Computed values

## Ni<sub>3</sub>AsTe<sub>2</sub> in P6<sub>3</sub>/mmc, no. 194
r2SCAN results
calculated band-gap energy: 0.00 eV